Computed values

Within PBE0, Al3F11 (P21/c) is found to have a conventional cell volume of 307.4 Å³ and a number of formula units Z of 2.

AlGaN<sub>2</sub> (P4/mmm) was studied in PBE+D3(BJ), where its unit cell volume equals 35.52 Å³, its number of formula units Z equals 1 and its volume per atom equals 8.880 Å³.

WAl (P4/nmm) was studied in DFT-r2SCAN, where its conventional cell volume (Z = 2) equals 61.42 Å³.

Within DFT-r2SCAN, Rb<sub>2</sub>MgWO<sub>2</sub>(PO<sub>4</sub>)<sub>2</sub> (P1) is found to have a unit-cell volume of 931.2 Å³, a number of formula units Z of 4 and a volume per atom of 14.55 Å³.

AgCu<sub>2</sub>Sn<sub>2</sub> (P-6m2) was studied in rVV10, where its volume of the unit cell (5 atoms) equals 103.8 Å³ and its volume per atom equals 20.76 Å³.

NbPtGe (Pnma) was studied in DFT-r2SCAN, where its conventional cell volume (Z = 4) equals 192.4 Å³.

Mo<sub>2</sub>RhNi (P4/mmm) was studied in DFT (LDA), where its unit cell volume (4 atoms) equals 53.04 Å³ and its volume per atom equals 13.26 Å³.

Rb<sub>2</sub>NaIn<sub>3</sub>Te<sub>6</sub> (P-3m1) was studied in r2SCAN+rVV10, where its volume of the conventional unit cell equals 399.4 Å³ and its number of formula units Z equals 1.

Y<sub>3</sub>PdCu<sub>2</sub> (P4/mmm) was studied in DFT-PBEsol, where its volume of the conventional unit cell equals 122.1 Å³, its number of atoms in the cell equals 6 and its volume per atom equals 20.35 Å³.

LaMn<sub>2</sub>Sb<sub>2</sub> (P-3m1) was studied in MACE-MPA-0 (machine-learned potential), where its cell volume equals 131.4 Å³ and its number of formula units Z equals 1.

ScAgTe<sub>2</sub> (R3m) was studied in BEEF-vdW, where its unit cell volume (hexagonal axes) equals 364.3 Å³ and its number of atoms in the cell equals 12.

zinc platinocyanide (Pccm) was studied in DFT-r2SCAN, where its unit cell volume equals 372.0 Å³ and its number of atoms in the cell equals 20.

Dy<sub>9</sub>Nb<sub>4</sub>Ni (P6<sub>3</sub>/mmc) was studied in DFT-PBE, where its cell volume V (Z = 2) equals 720.4 Å³ and its volume per atom equals 25.73 Å³.

Within DFT-r2SCAN, AgHgAsS3 (Cc) is found to have a cell volume V of 544.6 Å³ and a number of atoms in the cell of 24.

Within DFT-r2SCAN, CaTi2N3 (Immm) is found to have a unit cell volume of 142.2 Å³ and a number of formula units Z of 2.

Within GFN1-xTB (tight binding), rhombohedral graphite (carbon) (R-3m) is found to have a volume of the unit cell (hexagonal axes, 6 atoms) of 51.31 Å³ and a volume per atom of 8.552 Å³.

Within SOGGA, Ag<sub>7</sub>Ge (Fm-3m) is found to have a unit cell volume (Z = 4) of 525.5 Å³.

Within DFT-PBE, Sn<sub>4</sub>As<sub>3</sub> (R-3m) is found to have a cell volume (hexagonal axes, Z = 3) of 548.7 Å³.

TiSe2 (Fd-3m) was studied in MS0, where its unit cell volume (48 atoms) equals 1103 Å³ and its volume per atom equals 22.97 Å³.

Within DFT-r2SCAN, Na<sub>2</sub>CdZnF<sub>6</sub> (Fm-3m) is found to have a unit cell volume of 578.4 Å³, a number of formula units Z of 4 and a volume per atom of 14.46 Å³.

Within DFT-HSE06, CuAu-ordered AISe is found to have a volume of the unit cell (Z = 1) of 112.7 Å³ and a volume per atom of 28.17 Å³.

SrAl<sub>2</sub>Y (Fm-3m) was studied in WC, where its volume of the unit cell equals 412.3 Å³ and its number of atoms in the cell equals 16.

Within DFT-r2SCAN, MgZn<sub>2</sub>S<sub>3</sub> (R3m) is found to have a unit cell volume (hexagonal axes) of 369.8 Å³ and a number of atoms in the cell of 18.

Within DFT-r2SCAN, Si<sub>5</sub>Ge<sub>3</sub>N<sub>16</sub> (P-1) is found to have a unit cell volume (24 atoms) of 185.8 Å³ and a volume per atom of 7.744 Å³.

Fe<sub>4</sub>Co (I4/mmm) was studied in DFT-PBEsol, where its unit cell volume equals 110.6 Å³ and its number of atoms in the cell equals 10.

Y<sub>5</sub>GaAl<sub>4</sub> (P4/mmm) was studied in DFT-r2SCAN, where its conventional cell volume equals 232.5 Å³ and its number of formula units Z equals 1.

Ra3Ni3O8 (P-3m1) was studied in r2SCAN+U, where its volume of the conventional unit cell equals 216.4 Å³, its number of atoms in the cell equals 14 and its volume per atom equals 15.46 Å³.

HgMgSe2 (P3m1) was studied in DFT-r2SCAN, where its cell volume equals 447.1 Å³ and its number of formula units Z equals 4.

Within DFT-r2SCAN, Ce<sub>2</sub>(CN<sub>2</sub>)N<sub>2</sub> (P-3m1) is found to have a unit cell volume (Z = 1) of 105.8 Å³ and a volume per atom of 15.11 Å³.

Within DFT-r2SCAN, YInGaAlN<sub>4</sub> (Pm) is found to have a unit-cell volume of 108.0 Å³, a number of formula units Z of 1 and a volume per atom of 13.50 Å³.

Within PBE+D3(BJ), zinc tin nitride (P-6m2) is found to have a unit cell volume (Z = 1) of 59.56 Å³.

Within DFT-PBEsol, NaCl-type strontium monotelluride is found to have a unit cell volume (8 atoms) of 289.4 Å³.